{"formula": "BaZn3(NH2)3ClF4", "sg": "P1", "xc": "derived from HSE06, and from the study of self-trapping (r²SCAN, with the carrier's self-interaction removed), with any spin-orbit correction", "calculated band gap, with any spin-orbit shift, less the depth of the self-trapped hole's level [eV]": 2.08}
{"formula": "Nb5Mo", "sg": "Cmmm", "case": "uniaxial strain ∥ [010]: -1.2%", "xc": "MACE-MPA-0 (machine-learned potential)", "remark": "without LO-TO splitting", "top optical phonon [cm⁻¹]": 224}
{"formula": "MgHgI2(11-20) surface", "sg": "R-3m", "case": "slab thickness = 10.2 Å", "xc": "SevenNet-l3i5 (machine-learned potential)", "surface energy [J/m²]": 0.07}
{"formula": "AGGS", "sg": "I-4", "case": "aluminum replacing germanium, at the allowed chemical potentials that minimize its formation energy", "xc": "r²SCAN with HSE06 band edges", "remark": "further charges may be stable", "formation energy with Fermi level at valence band top (charge +1) [eV]": 1.37, "formation energy with Fermi level at valence band top (charge 0) [eV]": 0.98, "formation energy with Fermi level at valence band top (charge -1) [eV]": 1.59}
{"formula": "TlBaLaSc2Se2S4", "sg": "P-1", "xc": "HSE", "calculated band gap [eV]": 2.20}
{"formula": "K3BiPu3S8", "sg": "R-3m", "xc": "r²SCAN+rVV10", "site moments (Pu) [μB]": 4.51}
{"formula": "Y2MnCoSi2", "sg": "P21/m", "xc": "r²SCAN", "shear modulus [GPa]": 63, "Young's modulus [GPa]": 154}
{"formula": "orthorhombic KO(111)/hexagonal MoTe2(0001) interface", "xc": "r²SCAN+rVV10 with HSE06 band edges", "valence offset (film less substrate) [eV]": 0.0662, "conduction offset (film less substrate) [eV]": 3.09}
{"formula": "CaCu2O4", "sg": "I41/a", "xc": "r²SCAN", "net moment [μB per atom]": 0.00}
{"formula": "NbMo4Si", "sg": "Amm2", "case": "uniaxial strain ∥ [001]: +2%", "xc": "GGA-PBEsol", "lowest optical phonon at the zone centre (negative if imaginary) [cm⁻¹]": 94.70}
{"formula": "La4PTe3", "sg": "Cmmm", "xc": "r²SCAN+rVV10", "states at Fermi level with spin-orbit coupling [per eV per atom]": 0.48}
{"formula": "Cs2TiI5", "sg": "I4mm", "xc": "r²SCAN+U+rVV10", "hole mass (in the ab plane) [m_e]": 3.5}